First-principles data

According to r2SCAN meta-GGA, MgRh₂SnO₆ (R3) (at 300 kelvin) has a cubic forces at classical thermal displacements percent of harmonic of 14, a four phonon percent of heat carrying phonons scattering of 2 and a tunnelling percent of conductivity of 0.00.
According to r2SCAN meta-GGA, Mg2HfO4 (C2/m) (at 300 K) has a cubic forces at classical thermal displacements percent of harmonic of 15, a four phonon percent of heat carrying phonons scattering of 9 and a tunnelling percent of conductivity of 2.
According to r2SCAN meta-GGA, CaMgSn (P6̄2m) (at 300 kelvin) has a cubic forces at classical thermal displacements percent of harmonic of 19, a four phonon percent of heat carrying phonons scattering of 4 and a tunnelling percent of conductivity of 3.
At the r2SCAN meta-GGA level, Gd₃MgAlS₇ (P6₃) (at 300 kelvin) shows a cubic forces at classical thermal displacements percent of harmonic of 17, a four phonon percent of heat carrying phonons scattering of 5 and a tunnelling percent of conductivity of 11.
At the r2SCAN meta-GGA level, LaRh₂O₆ (P3̄1m) (at 600 kelvin) shows a cubic forces at classical thermal displacements percent of harmonic of 22, a four phonon percent of heat carrying phonons scattering of 13 and a tunnelling percent of conductivity of 12.
At the r²SCAN+rVV10 level, MgZrSe3 (P21/m) (at 300 K) shows a cubic forces at classical thermal displacements percent of harmonic of 19, a four phonon percent of heat carrying phonons scattering of 8 and a tunnelling percent of conductivity of 7.
According to r2SCAN meta-GGA, Mg₂ZrO₄ (C2/m) (at 300 kelvin) has a cubic forces at classical thermal displacements percent of harmonic of 15, a four phonon percent of heat carrying phonons scattering of 10 and a tunnelling percent of conductivity of 3.
At the r²SCAN+rVV10 level, SmSI (R3̄m) (at 300 kelvin) shows a cubic forces at classical thermal displacements percent of harmonic of 18, a four phonon percent of heat carrying phonons scattering of 8 and a tunnelling percent of conductivity of 3.
At the r2SCAN meta-GGA level, Mg₃(BO₃)F₃ (P6₃/m) (at 300 kelvin) shows a cubic forces at classical thermal displacements percent of harmonic of 15, a four phonon percent of heat carrying phonons scattering of 6 and a tunnelling percent of conductivity of 4.
At the r²SCAN+rVV10 level, Li₂BeSiTe₄ (I4̄) (at 600 kelvin) shows a cubic forces at classical thermal displacements percent of harmonic of 29, a four phonon percent of heat carrying phonons scattering of 21 and a tunnelling percent of conductivity of 4.
At the r2SCAN meta-GGA level, YScO₃ (Ibca) (at 600 kelvin) shows a cubic forces at classical thermal displacements percent of harmonic of 20, a four phonon percent of heat carrying phonons scattering of 5 and a tunnelling percent of conductivity of 25.
According to r²SCAN+U, Mg₃₁NiO₃₂ (Pm3̄m) (at 300 kelvin) has a cubic forces at classical thermal displacements percent of harmonic of 12 and a four phonon percent of heat carrying phonons scattering of 4.
According to r²SCAN+rVV10, CdIn₂SiAs₄ (I4̄2m) (at 600 kelvin) has a cubic forces at classical thermal displacements percent of harmonic of 25, a four phonon percent of heat carrying phonons scattering of 24 and a tunnelling percent of conductivity of 3.
At the r2SCAN meta-GGA level, 1:2 ordered perovskite Ba₃MgNb₂O₉ (at 300 kelvin) shows a cubic forces at classical thermal displacements percent of harmonic of 14, a four phonon percent of heat carrying phonons scattering of 6 and a tunnelling percent of conductivity of 10.
According to r2SCAN meta-GGA, Ba2Pd(AsO4)2 (C2/m) (at 600 K) has a cubic forces at classical thermal displacements percent of harmonic of 23, a four phonon percent of heat carrying phonons scattering of 20 and a tunnelling percent of conductivity of 22.
At the r2SCAN meta-GGA level, CaMg(AsO4)F (C2/c) (at 300 K) shows a cubic forces at classical thermal displacements percent of harmonic of 16, a four phonon percent of heat carrying phonons scattering of 16 and a tunnelling percent of conductivity of 24.
According to r2SCAN meta-GGA, ordered Cd₀.₂Zn₀.₈O (I4̄m2) (at 300 kelvin) has a cubic forces at classical thermal displacements percent of harmonic of 22, a four phonon percent of heat carrying phonons scattering of 16 and a tunnelling percent of conductivity of 2.
According to r²SCAN+U, VO (Pmmn) (at 300 kelvin) has a cubic forces at classical thermal displacements percent of harmonic of 17, a four phonon percent of heat carrying phonons scattering of 6 and a tunnelling percent of conductivity of 0.00.
At the r2SCAN meta-GGA level, RaAl4S7 (Pmn21) (at 300 K) shows a cubic forces at classical thermal displacements percent of harmonic of 17, a four phonon percent of heat carrying phonons scattering of 13 and a tunnelling percent of conductivity of 15.
According to r2SCAN meta-GGA, LiSr₂(CN₂)I₃ (Fd3̄m) (at 300 kelvin) has a cubic forces at classical thermal displacements percent of harmonic of 17, a four phonon percent of heat carrying phonons scattering of 13 and a tunnelling percent of conductivity of 35.
According to r2SCAN meta-GGA, BeSnN2 (I-42d) (at 600 K) has a cubic forces at classical thermal displacements percent of harmonic of 19, a four phonon percent of heat carrying phonons scattering of 4 and a tunnelling percent of conductivity of 4.
At the r2SCAN meta-GGA level, KCuGaF₆ (P2₁/c) (at 300 kelvin) shows a cubic forces at classical thermal displacements percent of harmonic of 20, a four phonon percent of heat carrying phonons scattering of 19 and a tunnelling percent of conductivity of 56.
At the r²SCAN+rVV10 level, Ba2MgP2 (Cmc21) (at 300 K) shows a cubic forces at classical thermal displacements percent of harmonic of 17, a four phonon percent of heat carrying phonons scattering of 6 and a tunnelling percent of conductivity of 4.
According to r2SCAN meta-GGA, Gd2S3-type Y₂O₃ (Pnma) (at 300 kelvin) has a cubic forces at classical thermal displacements percent of harmonic of 12, a four phonon percent of heat carrying phonons scattering of 20 and a tunnelling percent of conductivity of 16.